{"formula": "Sc4NbOs4Rh", "sg": "P4/m, No. 83", "xc": "r2SCAN meta-GGA", "bulk elastic modulus [GPa]": 189}
{"formula": "Ho2Si2O7", "sg": "P-1", "xc": "r2SCAN meta-GGA", "bulk elastic modulus [GPa]": 141}
{"formula": "Ta6MoFe", "sg": "I4/mmm, No. 139", "xc": "r2SCAN meta-GGA", "bulk elastic modulus [GPa]": 207}
{"formula": "Sc5ZrRh6", "sg": "Cmmm, No. 65", "xc": "r2SCAN meta-GGA", "bulk elastic modulus [GPa]": 153}
{"formula": "La2HPO2", "sg": "Cm, No. 8", "xc": "r2SCAN+D4", "bulk elastic modulus [GPa]": 94}
{"formula": "CaPdGe2", "sg": "Cmcm, No. 63", "xc": "r2SCAN meta-GGA", "bulk elastic modulus [GPa]": 80}
{"formula": "CaCu6Sn2", "sg": "P4/mmm, No. 123", "xc": "r2SCAN meta-GGA", "bulk elastic modulus [GPa]": 86}
{"formula": "δ-NiIn", "sg": "Pm-3m", "xc": "r2SCAN meta-GGA", "bulk elastic modulus [GPa]": 137}
{"formula": "MgTiZnGa", "sg": "Pmmm, No. 47", "xc": "r2SCAN meta-GGA", "bulk elastic modulus [GPa]": 90}
{"formula": "Y2ScTe4", "sg": "C2/m", "xc": "r2SCAN+rVV10", "bulk elastic modulus [GPa]": 44}
{"formula": "SbTe", "sg": "Imm2, No. 44", "xc": "r2SCAN+rVV10", "bulk elastic modulus [GPa]": 28}
{"formula": "Ti2Fe", "sg": "I4/mmm, No. 139", "xc": "PET-OMat-S (machine-learned potential)", "bulk elastic modulus [GPa]": 146}
{"formula": "Y2MgPt4Si3", "sg": "P-4m2, No. 115", "xc": "r2SCAN meta-GGA", "bulk elastic modulus [GPa]": 147}
{"formula": "KTl2TaSe4", "sg": "I-42m, No. 121", "xc": "N12", "bulk elastic modulus [GPa]": 18}
{"formula": "CuGa2AsSe2", "sg": "I-4m2, No. 119", "xc": "r2SCAN meta-GGA", "bulk elastic modulus [GPa]": 70}
{"formula": "TaNbPd2B2", "sg": "Amm2, No. 38", "xc": "r2SCAN meta-GGA", "bulk elastic modulus [GPa]": 249}